When V5Si3 (tetragonal, I4/mcm, Z = 4) is measured, the unit cell volume is 423 Å³.